Calculated properties

With r²SCAN+rVV10, we obtain for SiSe2 (P21/c) a bulk modulus of 17 GPa.
With r²SCAN+U, we obtain for Co₂O₂₄P₆SbTi₃ (P1) an other spins edge below the valence band top of 1.14 eV and an other spins edge above the conduction band bottom of 0.00 eV.
Calculations on Oᵢ in Ag₂AsCuO₄ (P1) with r²SCAN with HSE06 band edges (remark: further charges may be stable) yield a relaxation energy (hole capture at charge -1) of 0.21 eV, a mean phonon energy (hole capture at charge -1) of 38 meV and a lower bound on the Huang Rhys factor (hole capture at charge -1) of 5.5.
Calculations on gadolinium ditelluride (P4/nmm) with HSE06 yield a spin polarisation near the Fermi level of 13.09 % and a largest spin moment on one atom of 7.090 μB.